First-principles data

ScTm (space group #187)
functional: MACE-MPA-0 (machine-learned potential)
volume of the unit cell: 54.64 Å³
number of formula units Z: 1

TlSe-type InTe
functional: r2SCAN+rVV10
unit cell volume (16 atoms): 512.8 Å³

Mo₃WSe₂Te₆ (space group #187)
functional: rev-vdW-DF2
unit-cell volume: 289.2 Å³
number of formula units Z: 1

Ba₄GeBr₄ (space group #215)
functional: PBE
unit cell volume (Z = 1): 422.6 Å³
volume per atom: 46.95 Å³

YCrNbO7 (space group P-1)
functional: r2SCAN+rVV10
unit-cell volume (Z = 2): 289.6 Å³

orthorhombic NiMnSi
functional: r2SCAN
cell volume V: 143.6 Å³
number of formula units Z: 4

PbPd2TiO5 (space group P21/c)
functional: r2SCAN
unit-cell volume: 469.4 Å³
number of atoms in the cell: 36

NbLuO₃ (space group #46)
functional: r2SCAN
unit-cell volume: 487.6 Å³
number of formula units Z: 8

RuW (space group #166)
functional: PET-MAD-S 1.6 (machine-learned potential)
unit cell volume (hexagonal axes): 89.20 Å³
number of formula units Z: 3

UO (space group #225)
functional: HSEsol
cell volume V (8 atoms): 113.3 Å³

ScGeTe₃ (space group #162)
functional: rev-vdW-DF2
unit cell volume (Z = 2): 316.3 Å³

PuFr₄O₅ (space group #79)
functional: r2SCAN+rVV10
unit cell volume: 498.4 Å³
number of atoms in the cell: 20

Ru₂SnSe₄ (space group #29)
functional: r2SCAN+rVV10
volume of the conventional unit cell: 1080 Å³
number of formula units Z: 8

fcc Ar
functional: vdW-DF3-opt2
conventional cell volume: 141.4 Å³
number of atoms in the cell: 4
volume per atom: 35.35 Å³

OsHf (space group #221)
functional: rev-vdW-DF2
unit cell volume (2 atoms): 33.79 Å³
volume per atom: 16.89 Å³

GaY₂LaO₆ (space group #156)
functional: r2SCAN
conventional cell volume (Z = 1): 133.1 Å³

high-temperature BaGeO₃
functional: WC
volume of the conventional unit cell (Z = 4): 335.9 Å³

AlSr₃O₄F (space group #140)
functional: r2SCAN
unit-cell volume: 509.0 Å³
number of atoms in the cell: 36

CaCdGe2N4 (space group I-4)
functional: HSE06
cell volume V (16 atoms): 211.4 Å³
volume per atom: 13.21 Å³

C₂H₄N₂O₄ (space group #2)
functional: r2SCAN+rVV10
cell volume (48 atoms): 446.4 Å³

Li₂BaSiS₃Se (space group #1)
functional: SG4
unit-cell volume: 175.2 Å³
number of formula units Z: 1
volume per atom: 21.89 Å³

Lu₆Se₅ (space group #12)
functional: PET-OMat-S (machine-learned potential)
conventional cell volume (Z = 2): 519.1 Å³

Ga₃Co₄W (space group #123)
functional: OFR2
volume of the unit cell (8 atoms): 93.26 Å³

ScMgNO (space group #51)
functional: BEEF-vdW
volume of the conventional unit cell (Z = 2): 101.6 Å³